KClF2 in R-3m / HSE06 / static dielectric constant: 13